First-principles data

We ran HSE06 on Nb₃MnSi₂Sn₂ (P6̄m2, no. 187) and found that its cell volume V (16 atoms) is 297.3 Å³. We ran MACE-MPA-0+D3(BJ) (machine-learned potential) on Cs4CdHgTe4 (I222) and found that its cell volume V is 899.8 Å³ and its number of atoms in the cell is 20. We ran PBEsol on MgCoPb₂O₄ (P4/mmm, no. 123) and found that its cell volume V (Z = 1) is 113.9 Å³. We ran PET-OMAD-S+D3(BJ) (machine-learned potential) on zinc silicon nitride (R3m, no. 160) and found that its cell volume V (hexagonal axes) is 123.1 Å³ and its number of atoms in the cell is 12. We ran HSE06 on CuCdGeO4 (Imma) and found that its cell volume V (28 atoms) is 320.0 Å³. We ran r2SCAN on tungsten dioxide (Pnma, no. 62) and found that its cell volume V is 142.3 Å³ and its number of formula units Z is 4. When RbScS₂O₈ (P3̄m1, no. 164) is calculated with r2SCAN, the cell volume V is 191.4 Å³ and the number of formula units Z is 1. When LuLaN₂ (P4/mmm, no. 123) is calculated with LDA, the cell volume V is 61.43 Å³ and the number of formula units Z is 1.